{"compound": "Rb2CoBr4", "space_group": "P21/m", "method": "r2SCAN+U", "total magnetic moment per formula unit [μB]": 0.00}
{"compound": "SrOs₂O₆", "space_group": "P3̄1m, trigonal", "method": "DFT-r2SCAN", "magnetic moment [μB per formula unit]": 0.00}
{"compound": "Rb₁₁SbTe₄", "space_group": "I4/m, tetragonal", "method": "r2SCAN+rVV10", "total spin moment [μB/formula unit]": 0.00}
{"compound": "BaUO₄", "space_group": "Pbcm, orthorhombic", "method": "DFT-r2SCAN", "net moment per formula unit [μB]": 0.00}
{"compound": "Rb₃W₂N₅", "space_group": "I4₁, tetragonal", "method": "DFT-r2SCAN", "total spin moment [μB per formula unit]": 0.00}
{"compound": "Ti₂Re₂Rh₂AlSi₂", "space_group": "I4/mmm, tetragonal", "method": "DFT-r2SCAN", "total magnetic moment per formula unit [μB]": 0.00}
{"compound": "YAgTe2", "space_group": "P-421m", "method": "HSE06+D3", "net moment per formula unit [μB]": 0.00}
{"compound": "Ti3Mo4C7", "space_group": "P3m1", "method": "DFT-r2SCAN", "total magnetic moment per formula unit [μB]": 0.00}
{"compound": "TiReC2", "space_group": "P63/mmc", "method": "DFT-r2SCAN", "total magnetic moment [μB/formula unit]": 0.00}
{"compound": "LaBiZnO₄", "space_group": "P4/nmm, tetragonal", "method": "r2SCAN+rVV10", "magnetic moment [μB per formula unit]": 0.00}
{"compound": "YCuZnAsP", "space_group": "P3m1", "method": "DFT-r2SCAN", "magnetic moment [μB per formula unit]": 0.00}
{"compound": "La₄Be₆₁Si₆", "space_group": "P321, trigonal", "method": "DFT-r2SCAN", "magnetic moment [μB/formula unit]": 0.00}
{"compound": "PaCuSi", "space_group": "P63/mmc", "method": "DFT-r2SCAN", "magnetic moment per formula unit [μB]": 0.00}
{"compound": "K₂HgSn", "space_group": "Cmcm, orthorhombic", "method": "r2SCAN+rVV10", "net magnetic moment [μB per formula unit]": 0.00}
{"compound": "Cs₃Ag₂PuCl₉", "space_group": "P3̄m1, trigonal", "method": "r2SCAN+U", "magnetic moment per formula unit [μB]": 4.00}
{"compound": "Mo4CoPtNi2", "space_group": "P4/mmm", "method": "DFT (LDA)", "total magnetic moment [μB per formula unit]": 0.00}